Simulation summary

crystal, symmetry, method, remark, total spin moment [μB per formula unit]
AgI3V, No. 148, r2SCAN+U+rVV10, -, 3.0
Be2Pt, No. 225, HSE, -, 0.00
Hf3N4V, No. 65, HSE, another spin order may be lower, 1.85
rocksalt mercury selenide, -, r²SCAN, -, 0.00
S2Se2VZr, No. 164, HSE, another spin order may be lower, 1.01
CaOs2B2, Fddd, r²SCAN, -, 0.00
Cs2Te3Zr, No. 14, r²SCAN, -, 0.00
BiCeOS2, No. 129, HSE, -, 0.75
F7Li2NiV, No. 74, r²SCAN, -, 0.00
IrMoO9Ti, No. 99, r²SCAN, doubtful, 0.32
Fe3Sn, No. 225, WC, -, 6.09
CeHI2, No. 194, rev-vdW-DF2, another spin order may be lower, 1.0
Fe5GeLa3O14, No. 143, r²SCAN, another spin order may be lower, 4.99
In2MoS2, No. 194, rVV10, -, 0.00
AgNi5, Pmmm, optB88-vdW, another spin order may be lower, 2.68
S2Se2VW, No. 156, MS2, another spin order may be lower, 0.94